BaN4 (Pmmn)
functional: DFT-r2SCAN
cell volume V (10 atoms): 186.0 Å³

Pt3PdSe8 (R-3m)
functional: BEEF-vdW
volume of the conventional unit cell (hexagonal axes, 36 atoms): 911.4 Å³

Cu2SnPS4F (I-4)
functional: r²SCAN+rVV10
conventional cell volume: 2690 Å³
number of formula units Z: 16

FeMgK<sub>4</sub>Se<sub>4</sub> (I222, orthorhombic)
functional: DFT-r2SCAN
volume of the unit cell (20 atoms): 603.0 Å³

AlInCu<sub>2</sub>S<sub>2</sub>Se<sub>2</sub> (P1, triclinic)
functional: DFT-r2SCAN
cell volume: 170.5 Å³
number of formula units Z: 1

Au<sub>3</sub>Cr (Pm-3m, cubic)
functional: DFT-r2SCAN
conventional cell volume: 68.37 Å³
number of formula units Z: 1

SrCa3Ir2Au2In8 (Cm)
functional: DFT-PBEsol
unit cell volume: 733.0 Å³
number of formula units Z: 2
volume per atom: 22.90 Å³

TlLiSe<sub>2</sub> (I-42d, tetragonal)
functional: DFT-PBEsol
volume of the conventional unit cell (16 atoms): 428.4 Å³
volume per atom: 26.78 Å³

cuprite-type Ag<sub>2</sub>O
functional: DFT-PBEsol
cell volume (Z = 2): 104.1 Å³

InPt<sub>3</sub>As<sub>5</sub> (P-3, trigonal)
functional: r²SCAN+rVV10
unit-cell volume: 1351 Å³
number of atoms in the cell: 72

Ga<sub>4</sub>NiPt<sub>2</sub>Y (R-3m, rhombohedral)
functional: HSE03
cell volume V (hexagonal axes, Z = 3): 395.4 Å³
volume per atom: 16.48 Å³

CaCo2SiGe (Fmm2)
functional: DFT-PBEsol
conventional cell volume (20 atoms): 301.1 Å³

ordered Cd<sub>0.8</sub>Zn<sub>0.2</sub>Te (Imm2, orthorhombic)
functional: DFT-r2SCAN
unit cell volume (20 atoms): 676.3 Å³

Ta<sub>2</sub>ZrC<sub>3</sub> (Immm, orthorhombic)
functional: PET-OMAD-S (machine-learned potential)
cell volume (12 atoms): 137.2 Å³

Al<sub>3</sub>Co<sub>2</sub>Na<sub>5</sub>O<sub>10</sub> (R-3m, rhombohedral)
functional: r²SCAN+rVV10
cell volume (hexagonal axes, Z = 3): 555.6 Å³

Ag<sub>2</sub>Co<sub>2</sub>Ba<sub>4</sub>CN (I4/mmm, tetragonal)
functional: TM
cell volume V: 473.9 Å³
number of atoms in the cell: 20
volume per atom: 23.69 Å³

ZrLa<sub>2</sub>MgO<sub>6</sub> (C2/m, monoclinic)
functional: MACE-MPA-0 (machine-learned potential)
unit-cell volume: 272.9 Å³
number of formula units Z: 2

Ta3MgN (Cmcm)
functional: MACE-MPA-0 (machine-learned potential)
conventional cell volume (20 atoms): 313.1 Å³

Y3TaO7 (C2221)
functional: DFT-r2SCAN
volume of the unit cell: 585.2 Å³
number of atoms in the cell: 44

Ni<sub>2</sub>La<sub>2</sub>Se<sub>5</sub> (Pbam, orthorhombic)
functional: r²SCAN+rVV10
volume of the unit cell (Z = 2): 410.9 Å³

Sn<sub>2</sub>TeS<sub>3</sub> (R-3m, rhombohedral)
functional: B1WC
unit-cell volume (hexagonal axes): 909.7 Å³
number of formula units Z: 6

KLuSeTe (Pmm2)
functional: DFT-PBE
conventional cell volume: 170.4 Å³
number of formula units Z: 1

SnGe<sub>3</sub>STe<sub>3</sub> (Pm, monoclinic)
functional: DFT-PBEsol
volume of the unit cell: 209.7 Å³
number of formula units Z: 1

PbFe<sub>2</sub>SrO<sub>6</sub> (P4/mmm, tetragonal)
functional: DFT-PBE
conventional cell volume (10 atoms): 116.0 Å³
volume per atom: 11.60 Å³

Al<sub>6</sub>Ni<sub>7</sub>SrO<sub>18</sub> (P-1, triclinic)
functional: r²SCAN+U
cell volume V: 305.3 Å³
number of formula units Z: 1

C<sub>2</sub>H<sub>5</sub>N<sub>7</sub>O<sub>4</sub> (P2<sub>1</sub>/c, monoclinic)
functional: HSE06+D3(BJ)
volume of the unit cell: 690.1 Å³
number of atoms in the cell: 72
volume per atom: 9.585 Å³

PtRhSb<sub>6</sub> (C2/m, monoclinic)
functional: r²SCAN+rVV10
unit-cell volume: 823.0 Å³
number of formula units Z: 4

xenotime YPO<sub>4</sub> (I4<sub>1</sub>/amd, tetragonal)
functional: DFT-PBE
unit cell volume: 294.7 Å³
number of formula units Z: 4

MgSr<sub>2</sub>Ba (P4mm, tetragonal)
functional: DFT-r2SCAN
conventional cell volume: 197.2 Å³
number of atoms in the cell: 4
volume per atom: 49.29 Å³

Ir<sub>2</sub>SrSi<sub>2</sub> (I4/mmm, tetragonal)
functional: DFT-PBEsol
cell volume V (10 atoms): 174.1 Å³

VCoMg<sub>14</sub>O<sub>16</sub> (Pmmm, orthorhombic)
functional: r²SCAN+U
unit cell volume (Z = 1): 300.2 Å³
volume per atom: 9.380 Å³

Cs<sub>6</sub>Sb<sub>2</sub>Se<sub>7</sub> (P2<sub>1</sub>, monoclinic)
functional: HSE06+D3
volume of the unit cell: 1188 Å³
number of atoms in the cell: 30